Computed values

Crystal, Symmetry, System, Functional, Remark, Result
NaGdPd₂F₈, I422, gadolinium-155 Mössbauer spectra, r²SCAN, -, Gd IS (vs. SmPd₃ source) 0.63 mm/s; eQV_zz(Gd) 5.50 mm/s; electric field gradient V_zz at Gd 12.5 ×10²¹ V/m²; Gd-site field-gradient asymmetry parameter 0.00
Pb₄MnSe₂Te₃, I4mm, (001) plane strained biaxially by +2.4%, TPSSh, not the ground state, maximum site-projected spin moment 4.521 μB